First-principles data

According to r²SCAN+rVV10, TiRb2I4Cl2 (C2/m, no. 12) has a V/N of 35.0 Å³ per atom. According to r²SCAN+rVV10, NpSc3Na3Se8 (R-3m, no. 166) has a shortest Sc–Se distance of 2.72 angstrom, a shortest Np–Se distance of 2.81 angstrom and a shortest Na–Se distance of 2.97 angstrom. At the DFT-r2SCAN level, AuTa5 (Cmmm, no. 65) shows a bulk elastic modulus of 209 GPa. At the r²SCAN+U level, CaNi2O3(O2) (Pmmn) shows a bulk elastic modulus of 100 GPa. According to DFT-r2SCAN, MgSr2Ba2 (I4/mmm, no. 139) has an elastic constant C11 of 22.0 GPa, an elastic constant C12 of 6.4 GPa, an elastic constant C13 of 9.5 GPa, an elastic constant C33 of 16.3 GPa, an elastic constant C44 of 10.2 GPa and an elastic constant C66 of 7.7 GPa. According to DFT-PBEsol, In3Al2N2P3 (R3m) (+1.2% uniaxial strain along [1-100]) has a lowest zone-centre optic mode frequency (negative when imaginary) of 39.81 cm-1. According to r²SCAN+rVV10, β-WCl6 has a shortest W–Cl distance of 2.29 angstrom. At the DFT-r2SCAN level, AlNbTi4 (P21/m, no. 11) (remark: the magnetic order is undecided) shows a maximum local magnetic moment of 0.51 μB, a spontaneous magnetization of 0.00 T, an abs((N_↑ − N_↓)/(N_↑ + N_↓)) at EF of 0.00 % and an energetic preference for ferromagnetism over the lowest-lying alternative ordering of -2.3 meV per magnetic atom. According to DFT-r2SCAN, In7Y (Fm-3m, no. 225) has an orbital-resolved DOS at EF for Y 4d (eV⁻¹ per Y atom) of 0.62, an orbital-resolved DOS at EF for In 5s (eV⁻¹ per In atom) of 0.12 and an orbital-resolved DOS at EF for In 5p (eV⁻¹ per In atom) of 0.29. According to r²SCAN+U, 6H-CrBaO3 has a shortest Cr–O distance of 1.86 angstrom and a shortest Ba–O distance of 2.82 angstrom. According to DFT-r2SCAN, Al3Zr2Mg (R-3m, no. 166) has an interband part of Im ε(ω) at a photon energy of 0.5 eV of 44, an interband part of Im ε(ω) at a photon energy of 0.75 eV of 31, an interband part of Im ε(ω) at a photon energy of 1 eV of 33, an interband part of Im ε(ω) at a photon energy of 1.25 eV of 29, an interband part of Im ε(ω) at a photon energy of 1.5 eV of 28 and an interband part of Im ε(ω) at a photon energy of 2 eV of 26. According to PET-OMat-S+D3(BJ) (machine-learned potential), a neutral Zn monovacancy (site 3 of 5) in Zn5Cd2BeTe8 (R3m, no. 160) (48 atoms per supercell, pure elements as reference) has an E_form of 1.81 eV. According to DFT-PBEsol, the (11-21) surface plane of BeHf3B5 (P-62m, no. 189) has a γ_surf of 3.26 J/m^2. According to DFT-r2SCAN, IrFe3 (P2/m, no. 10) has a CIELAB lightness L* of 80, a CIELAB red-green coordinate a* of 1, a CIE b* of 5 and a chroma in the CIE L*a*b* colour space of 6. According to r²SCAN+U+rVV10, TiRbCs2Cl6 (C2/m, no. 12) has a hole effective density of states (Nv) at 300 K of 3.5e+20 cm⁻³, a splitting between the top valence band and the next same-spin band of 1.77 eV and an energy separation between the spin-up and spin-down valence-band maxima of 1.85 eV. At the r²SCAN+rVV10 with HSE06 band edges level, an As monovacancy in InHgAsSe (R3m, no. 160) (growth conditions giving the lowest defect formation energy) (remark: further charges may be stable) shows a defect formation energy ΔHD,q (q = +3, EF = EV) of 1.70 eV and a defect formation energy ΔHD,q (q = +1, EF = EV) of 1.79 eV. At the r²SCAN with HSE06 band edges level, a Ru interstitial in hexagonal GaN shows a trap level Et − Ev (+3/+2) of 0.15 eV, a trap depth Ec − Et (+3/+2) of 3.05 eV, a trap level Et − Ev (+2/+1) of 2.40 eV, a trap depth Ec − Et (+2/+1) of 0.80 eV, a trap level Et − Ev (+1/0) of 2.59 eV and a donor ionization energy (+1/0) of 0.61 eV. According to r²SCAN with HSE06 band edges, substitutional Cl on the O site in Ga6Ba2O11 (Pnnm, no. 58) (Wyckoff position 4g (0.06, 0.3, 0)) (remark: further charges may be stable) has a trap level Et − Ev (+1/-1) of 3.97 eV and a trap depth Ec − Et (+1/-1) of 0.57 eV. According to DFT-r2SCAN, amorphous Sn51Ga49 oxide (remark: a learned potential made the glass) has an εs of 14.078. At the DFT-r2SCAN level, the (01-12) surface plane of RhNi3Mg2 (R-3m, no. 166) (outermost layer a half-occupied layer of Ni, subsurface Mg) shows a γ_surf of 1.79 J/m^2. At the DFT-r2SCAN level, Pt7HfGe2 (I4/mmm, no. 139) shows an ωp of 4.22 eV, a root mean square (RMS) electron velocity on the Fermi surface of 6.65 ×10⁵ m/s, an interconnect figure of merit ρλ of 19.9 ×10⁻¹⁶ Ω m², a plasma frequency along the direction where it is lowest of 3.80 eV, a largest principal plasma frequency of 4.42 eV and a ρλ product along the best axis of 18.8 ×10⁻¹⁶ Ω m². According to DFT-r2SCAN, Pt2Pd2P (Ccc2, no. 37) has a Bader partial charge averaged over Pd sites of 0.06 e, a Bader partial charge averaged over Pt sites of -0.19 e and a Bader partial charge averaged over P sites of 0.25 e. At the DFT-r2SCAN level, gamma-Zn3P2O8 (P21/c, no. 14) shows a hydrostatic pressure coefficient of the energy gap of 21.6 meV/GPa, a theoretical volume deformation potential of the band gap aV of -1.59 eV, a theoretical volume deformation potential of the minimum direct band gap of -2.57 eV and an incompressibility K of 73.8 GPa. At the a hydrogen-like model (on r²SCAN's band mass) level, Sb on S's site in Ge4Se3S (Pmn21) (remark: a hydrogen-like estimate) shows an acceptor ionization energy of 0.00 eV and a deepest defect transition level, from the nearer of the VBM and CBM of 0.00 eV.